intermetallic HfRhCoGa [F$\bar{4}$3m] by PBEsol+DMFT -> Sommerfeld coefficient 20.456 mJ/(mol K²)